First-principles data

[r²SCAN] BaMnO₂ (C2/c) (remark: not an altermagnet): degree of spin polarisation of a current flowing in the best direction = 0.00 %, maximal altermagnetic spin-splitting energy = 0.00 eV, avg. altermagnetic splitting ΔE_avg = 0.000 eV